Simulation summary

Calculations on tetragonal Fe₄Ga [I4/m, no. 87] with r2SCAN yield a volume of 12.2 Å³/atom. Calculations on Li4Ra3Bi4 [Immm] with r2SCAN+rVV10 yield a net spin moment of 0.00 μB per atom. Calculations on tetragonal BaCa₄Cd [P4/mmm, no. 123] (-1.5% biaxial strain parallel to (001)) with HSE06 (remark: without LO-TO splitting) yield a maximum zone-center phonon frequency (no LO-TO splitting) of 157 cm-1. Calculations on CsK2PtO2 [Pnnm] with r2SCAN+rVV10 yield an energy above the convex hull of 2 meV atom⁻¹, a cohesive energy Ec of 3.53 eV per atom, a volumetric mass density of 5.14 g cm⁻³ and a formation energy with SOC of -1.120 eV per atom. With r2SCAN+rVV10 with HSE06 band edges, we obtain for Fm-3m LiCl(100) on Fd-3m Ge(100) a valence-band edge of LiCl above that of Ge of -3.58 eV and a conduction-band edge of LiCl above that of Ge of 3.64 eV. Calculations on triclinic AuZrF₆ [P1̄, no. 2] with r2SCAN+rVV10 yield a mean net atomic charge of Au from Bader analysis of 1.31 e, a mean net atomic charge of Zr from Bader analysis of 2.88 e and a mean net atomic charge of F from Bader analysis of -0.70 e. Calculations on a carbon dopant on a silicon site in monoclinic Ti₂Pt₂SnSi [Pm, no. 6] (1a site at (0.25, 0, 0.24)) with r2SCAN with HSE06 band edges yield a zero-phonon line energy E_ZPL for capture of a hole by the defect with charge -2 of 0.80 eV, a relaxation energy for hole capture in charge state -2 of 0.09 eV, a PL band maximum ħω_max for radiative capture of a VBM hole in charge state -2 of 0.71 eV and an emission FWHM at 300 K for hole capture in charge state -2 of 0.16 eV. Calculations on monoclinic PbLa₂TiO₆ [P2₁/c, no. 14] with HSE06 yield a mean distance d_avg of the 6 nearest atoms from the Pb site of 2.508 Å. With r2SCAN+rVV10, we obtain for rhombohedral PaHSeCl [R3m, no. 160] a maximum ρλ over the transport axes of 223 ×10⁻¹⁶ Ω m² and a spin polarization of the current of 100 %. Calculations on tetragonal LaCe₂O₄I [P4/mmm, no. 123] with r2SCAN+U yield a μ_0M_s of 0.14 T. Calculations on the tetragonal BaAu₂Ga₂(114) surface [I4/mmm, no. 139] with r2SCAN+rVV10 yield a surface energy per unit area of 0.95 J m-2. Calculations on Li2ScAlO4 [R-3m] with LDA+U yield a mh* (harmonic average over directions) of 1.054 m_0. With an estimate of Ce³⁺'s light (r2SCAN+U ΔSCF and a learned potential's force constants), we obtain for trigonal Li₂BaS₂ [P3̄m1, no. 164] an estimated ΔE_Stokes(Ce³⁺) of 0.22 eV and an estimated FWHM of each of the two Ce³⁺ emission bands at 300 K of 186 meV. Calculations on MnPd14Au [P4/mmm] with r2SCAN yield a formation enthalpy of -0.11 eV per atom. Calculations on orthorhombic Ni₂ZnP [Pnma, no. 62] with r2SCAN (remark: metallic, and in good metals electrons carry most of the heat) yield a bulk/shear modulus ratio of 2.60, a longitudinal acoustic velocity of 5.77 km s⁻¹, a transverse acoustic velocity of 2.91 km s⁻¹, an average sound speed v_avg of 3.26 km s⁻¹, a ΘD of 425 K and a minimum lattice thermal conductivity of 1.2 W m-1 K-1. Calculations on cubic BiRhSe [P2₁3, no. 198] with r2SCAN yield a maximum Pockels coefficient r_max of 1.71 pm/V, a largest EO figure of merit n³r of 241 pm/V, a maximum electro-optic figure of merit n³r/ε (ε along the field) of 6.88 pm/V and an index of refraction (n) of 5.202. With HSE06 + spin-orbit coupling, we obtain for electrons as charge carriers in chalcopyrite InGaAs₂ an absolute Seebeck coefficient S(T = 300 K) at doping level N = 1e+18 cm⁻³ of -130 μV/K and an absolute Seebeck coefficient S(T = 300 K) at doping level N = 1e+19 cm⁻³ of -39 μV/K. Calculations on trigonal ScAgPo₂ [P3̄m1, no. 164] with r2SCAN+rVV10 yield a cv at 298 K of 0.171 J/g·K. With optB86b-vdW, we obtain for trigonal W₂SSe₂Te [P3m1, no. 156] a calculated min. direct gap of 0.849 eV. With r2SCAN+rVV10, we obtain for the NiO(100) (Fm3̄m)/GaSb(100) (F4̄3m) interface a work per unit area to separate the interface into two free surfaces of 1.08 J m-2, a smallest cross-interface atomic separation of 1.94 Å and an interface dipole of -0.66 eV. With r2SCAN+D3(BJ), we obtain for a neutral selenium vacancy defect (site 2 of 6) in trigonal HfZr₃Se₆Te₂ [P3m1, no. 156] (36-atom supercell, referenced to the pure elements) a ΔEf of 4.22 eV. Calculations on p-type conduction in orthorhombic ZrSnO₄ [Cmmm, no. 65] with r2SCAN + spin-orbit coupling yield an absolute Seebeck coefficient S(T = 900 K) at doping level N = 1e+18 cm⁻³ of 721 μV/K, an absolute Seebeck coefficient S(T = 900 K) at doping level N = 1e+19 cm⁻³ of 523 μV/K, an absolute Seebeck coefficient S(T = 900 K) at doping level N = 1e+20 cm⁻³ of 327 μV/K and an absolute Seebeck coefficient S(T = 900 K) at doping level N = 1e+21 cm⁻³ of 152 μV/K. With PBEsol+DMFT, we obtain for V3Se4 [P-1] (+2.25% uniaxial strain along [100], other dimensions held) a long-time d-shell moment in the paramagnet (maximum over sites) of 2.220 Bohr magnetons and an instantaneous d-shell moment (maximum over sites) of 2.619 Bohr magnetons. Calculations on P on O's site in monoclinic ZrO2 [P21/c] (site 4e at 0.43 0.17 0.66) with r2SCAN with HSE06 band edges (remark: further charges may be stable) yield a zero-phonon line energy E_ZPL for capture of a hole by the defect with charge -1 of 3.17 eV, a relaxation energy for hole capture in charge state -1 of 0.91 eV, a ⟨ħω⟩ (h⁺ capture, initial q = -1) of 57 meV, a Huang–Rhys factor (lower bound) for hole capture in the -1 charge state of 16.0, a classical barrier ΔEb for non-radiative hole capture in the -1 charge state of 1.40 eV and a PL band maximum ħω_max for radiative capture of a VBM hole in charge state -1 of 2.26 eV. With r2SCAN, we obtain for triclinic Y₃AgO₆ [P1̄, no. 2] (at a temperature of 300 K) a frequency ω at which the normalized cumulative κL reaches 50% of 59 cm-1 and a frequency ω at which the normalized cumulative κL reaches 90% of 184 cm-1. Calculations on rhombohedral Li₃V₄B₁₀F₂ [R3̄m, no. 166] with r2SCAN yield a Wulff-averaged surface energy of 1.43 J m-2, an equilibrium crystal shape (ECS) flatness of 2.67 and an elongation ratio of the Wulff shape of 1. Calculations on the (0001) surface of InCrO3 [R-3] with r2SCAN yield a surface ionization potential (IP) of 4.54 eV. With r2SCAN, we obtain for orthorhombic Sc₅CoCu₂ [Pbam, no. 55] a mean net atomic charge of Sc from Bader analysis of 1.32 e, a mean net atomic charge of Co from Bader analysis of -2.62 e and a mean net atomic charge of Cu from Bader analysis of -1.98 e. With r2SCAN, we obtain for tetragonal Fe₃Rh₄Ga [P4/mmm, no. 123] a C11 of 354 GPa, a C12 of 111 GPa, a C13 of 177 GPa, a C33 of 298 GPa, a C44 of 113 GPa and a C66 of 52.1 GPa. Calculations on HfPt3S8 [P-3m1] with HSE03 yield a calculated min. direct gap of 1.623 eV. Calculations on trigonal RbMgInBr₆ [P3̄1c, no. 163] with r2SCAN + spin-orbit coupling yield a spin splitting of the valence band of 0.00 meV, a linear spin-splitting coefficient for holes of 0.00 eV Å, a conduction-band spin splitting Δc of 0.00 meV and a CB spin-splitting coefficient α of 0.00 eV Å. With r2SCAN+rVV10, we obtain for the VSe₂/single-layer α-In₂Se₃ (tetrahedral In down) junction a work of separation without relaxation of 0.244 J m-2, a monolayer–substrate separation of 3.46 Å, a contact work function of 5.23 eV and a shift of the vacuum level caused by the 2D overlayer of 1.25 eV.